Calculated properties

According to r²SCAN, SrAu4Zn [C2/m] has a mean interband ε″ (800–2500 nm) of 46.
According to r2SCAN+rVV10, Sr3Au2Bi2 [C2/m] has a mean interband ε″ (800–2500 nm) of 9.3.
According to r²SCAN, LaCu4P3 [P4/nmm] has a mean interband ε″ (800–2500 nm) of 7.4.
At the r²SCAN level, NbNiIr2 [P4/mmm] shows a mean interband ε″ (800–2500 nm) of 34.
According to r2SCAN+rVV10, Ac2Ni2I [P-6m2] has a mean interband ε″ (800–2500 nm) of 18.
At the r²SCAN level, RhIr4 [R-3m] shows a mean interband ε″ (800–2500 nm) of 52.
At the r²SCAN level, Sc2Se [C2/m] shows a mean interband ε″ (800–2500 nm) of 22.
According to r2SCAN+rVV10, AuSe3 [Pnma] has a mean interband ε″ (800–2500 nm) of 8.0.